Computed values

According to MACE-MPA-0 (machine-learned potential), In4TeSe2S in Cm, No. 8 has a cell volume of 486.5 Å³, a number of formula units Z of 2 and a volume per atom of 30.41 Å³.
At the DFT (r2SCAN) level, antifluorite Ca2Si shows a cell volume (Z = 4) of 368.2 Å³.
At the DFT (PBEsol) level, CrPt2In in P4/mmm, No. 123 shows a cell volume of 63.38 Å³, a number of atoms in the cell of 4 and a volume per atom of 15.84 Å³.
At the DFT (PBEsol) level, Pb2Sn4Se5Te in P3m1, No. 156 shows a cell volume (12 atoms) of 332.8 Å³.
According to hybrid DFT (HSE06), NaBa3Cu2Se3F3 in Pmmn, No. 59 has a cell volume (24 atoms) of 525.6 Å³.
According to optB88-vdW, ordered SnS0.5Se0.5 in R-3m, No. 166 has a cell volume (hexagonal axes, 12 atoms) of 316.1 Å³ and a volume per atom of 26.35 Å³.
At the PET-OMat-S (machine-learned potential) level, CoNiGeSi in P4mm, No. 99 shows a cell volume of 49.06 Å³ and a number of formula units Z of 1.
According to DFT (PBEsol), Ti4GaC2As in P-6m2 has a cell volume (8 atoms) of 105.1 Å³.
At the optB88-vdW level, AgHSe in Cc shows a cell volume of 231.8 Å³ and a number of atoms in the cell of 12.
According to DFT (r2SCAN), IrGe in P6_3mc, No. 186 has a cell volume (Z = 2) of 82.74 Å³.
At the DFT (PBEsol) level, RuCo2Al3 in P4/mmm, No. 123 shows a cell volume (6 atoms) of 71.73 Å³.
At the DFT (PBE) level, Ti2SiGe in P2/m, No. 10 shows a cell volume of 61.69 Å³, a number of formula units Z of 1 and a volume per atom of 15.42 Å³.
At the hybrid DFT (HSE06) level, TaNb2Cr2Mo in Cmmm, No. 65 shows a cell volume (12 atoms) of 183.7 Å³.
At the hybrid DFT (HSE06) level, scheelite-type ThGeO4 shows a cell volume of 304.3 Å³ and a number of atoms in the cell of 24.
At the SevenNet-0 (machine-learned potential) level, MgGeN2 in P21/c shows a cell volume of 202.3 Å³ and a number of atoms in the cell of 16.
According to DFT (LDA), wurtzite AlSb has a cell volume (Z = 2) of 113.5 Å³.
At the DFT (r2SCAN) level, Mg2AgAlTe4 in I-42m, No. 121 shows a cell volume of 515.2 Å³ and a number of formula units Z of 2.
At the DFT (PBEsol) level, NbCrRu2N4 in P3m1 shows a cell volume (8 atoms) of 77.75 Å³ and a volume per atom of 9.718 Å³.
At the DFT (r2SCAN) level, Rb2AgVS4 in Fddd, No. 70 shows a cell volume of 1832 Å³ and a number of atoms in the cell of 64.
At the DFT (r2SCAN) level, Ba2YCuO5 in Cmcm shows a cell volume of 582.8 Å³ and a number of atoms in the cell of 36.
At the r2SCAN+rVV10 level, K3Ce2ScSe6 in C2/m, No. 12 shows a cell volume (24 atoms) of 704.4 Å³ and a volume per atom of 29.35 Å³.
At the DFT (r2SCAN) level, Ba3PaF10 in Cmcm shows a cell volume (Z = 4) of 946.4 Å³.
At the r2SCAN-L level, TaPt2 in I4/mmm, No. 139 shows a cell volume of 98.59 Å³, a number of formula units Z of 2 and a volume per atom of 16.43 Å³.
At the DFT (r2SCAN) level, LuPdPb in P-62m, No. 189 shows a cell volume of 196.1 Å³, a number of formula units Z of 3 and a volume per atom of 21.79 Å³.